First-principles data

Q: What does r²SCAN give for BaSr3Eu2Mg2Si4O16 (space group P2/c)?
A: The cell volume V is 723.0 Å³ and the number of formula units Z is 2.

Q: What does vdW-DF3-opt1 give for Ba2MgCd3Ge4 (space group C222)?
A: The unit-cell volume (20 atoms) is 486.5 Å³.

Task: estimate the LDA result for CaMgMn2Bi4 (space group Pmm2).
Answer: cell volume 198.2 Å³, number of formula units Z 1 and volume per atom 24.77 Å³

Q: What does CHGNet 0.3.0 (machine-learned potential) give for Ba2FeAgO6 (space group Fm-3m) (remark: not the ground state)?
A: The cell volume (Z = 4) is 552.7 Å³.

Task: estimate the SOGGA11 result for Cu2Ag6In (space group Immm).
Answer: cell volume 318.0 Å³ and number of formula units Z 2

Task: estimate the r²SCAN result for Rh2FeAl (space group P4/mmm).
Answer: unit cell volume 52.92 Å³ and number of atoms in the cell 4

Task: estimate the EAM (force field) result for ZrAuCu2Ni2 (space group Imm2).
Answer: volume of the conventional unit cell 162.9 Å³ and number of formula units Z 2

Task: estimate the r2SCAN+rVV10 result for CrNb2CN2 (space group Immm).
Answer: unit cell volume 124.0 Å³ and number of atoms in the cell 12

Q: What does PET-OMAD-S (machine-learned potential) give for VCuAl (space group I4mm)?
A: The volume of the conventional unit cell (Z = 2) is 77.43 Å³.

Q: What does GGA-PBEsol give for MgGa2SnO6 (space group R3)?
A: The unit-cell volume (hexagonal axes) is 314.6 Å³, the number of formula units Z is 3 and the volume per atom is 10.49 Å³.

Task: estimate the r²SCAN result for β-triberyllium dinitride.
Answer: unit cell volume (Z = 2) 68.02 Å³

Q: What does r²SCAN give for MgPtSn2 (space group Imm2)?
A: The unit-cell volume (Z = 4) is 393.4 Å³.